Calculated properties

| compound | space group | theory | electronic dielectric permittivity εel (r2SCAN meta-GGA) | measured |
|---|---|---|---|---|
| Ba₈Ge₇O₂₄Sn | No. 1 | r²SCAN | 3.10 | - |
| rhombohedral KNbO₃ | - | r²SCAN | 4.88 | KNbO3 (Amm2): electronic permittivity 4.69 |